Calculated properties

Compound	Symmetry	Theory	Result	experiment
sodium beryllium chloride (Na2BeCl4)	Pna21	DFT-r2SCAN	density 1.98 g/cm³; energy above competing phases 45 meV/atom	-
strontium indium oxide (SrIn2O4)	Fd-3m	r2SCAN+rVV10	density 6.02 g/cm³; energy above competing phases 81 meV/atom; cohesive energy 4.89 eV/atom	-
lithium iron chloride (Li2FeCl4)	Cmmm	r2SCAN+rVV10	density 2.70 g/cm³; cohesive energy 3.62 eV/atom	-
Si	R-3	DFT-PBE	density 2.65 g/cm³; energy above competing phases 342 meV/atom; cohesive energy 4.22 eV/atom; states at Fermi level 0.39 per eV per atom	Si (Fd-3m): cohesive energy = 450 kJ/mol (heat of vaporisation); Si (α): density = 2.33 g/cm³ (298 K)